Calculated properties

Within r2SCAN with hybrid band edges, amorphous Al0.8Sc0.2O1.5 on GaAs (remark: a learned potential made the glass; this method failed its lab check) is found to have an electron barrier of 2.319 eV and a hole barrier of 3.432 eV.
Rh7Co2 in P-31m, No. 162 was studied in r2SCAN with spin–orbit coupling, where its magnetic anisotropy constant equals 0.98 MJ/m³ and its magnetic anisotropy energy equals 0.37 meV per magnetic atom.
V4SrCs2O12 in P4/mmm, No. 123 was studied in r2SCAN, where its electron Frohlich coupling equals 6.01, its hole Frohlich coupling equals 6.65 and its mean longitudinal polar phonon equals 42 meV.
Ag6CrSiO8 in I41/amd was studied in r2SCAN, where its states at the Fermi level equals 0.036 per eV per atom.
Sn2CdO2BrCl in Cm, No. 8 was studied in r2SCAN+rVV10, where its field gradient Vzz (Cl) equals -3.36 ×10²¹ V/m², its field gradient's asymmetry (Cl) equals 0.43, its quadrupole coupling size (Cl) equals 6.64 MHz and its highest NQR line (Cl) equals 3.42 MHz.
Au2YSi2 in I4/mmm, No. 139 was studied in r2SCAN, where its wavelength (dip in reflectance) equals 650 nm and its reflectance (dip in reflectance) equals 47 %.
Ho2Ru2O7 in Fd-3m was studied in PBEsol+U, where its highest polar longitudinal frequency equals 694 cm-1.
Within r2SCAN, ordered Rb0.5K1.5MoO4 in P-3m1, No. 164 is found to have a field gradient Vzz (Rb) of -10.5 ×10²¹ V/m², a field gradient's asymmetry (Rb) of 0.00, a quadrupole coupling size (Rb) of 33.8 MHz, a highest NQR line (Rb) of 16.9 MHz, a field gradient Vzz (Mo) of -3.22 ×10²¹ V/m² and a field gradient's asymmetry (Mo) of 0.00.
CuErBaSe3 in Cmcm, No. 63 was studied in r2SCAN+rVV10, where its mean phonon frequency (Ba) equals 85 cm-1, its mean phonon frequency (Er) equals 103 cm-1, its mean phonon frequency (Cu) equals 115 cm-1 and its mean phonon frequency (Se) equals 144 cm-1.
Within r2SCAN+rVV10, the (311) face of PbCdRb2 in Cmcm, No. 63 (remark: perhaps lowered by a distortion) is found to have a surface energy of 0.41 J/m2.
NiPS3 in R-3 (at 300 K) was studied in r2SCAN+rVV10, where its frequency below which heat is carried (50%) equals 65 cm-1 and its frequency below which heat is carried (90%) equals 125 cm-1.
Within r2SCAN, Mn3Ge2O10 in C2/m, No. 12 is found to have an energy of formation of -1.88 eV/atom.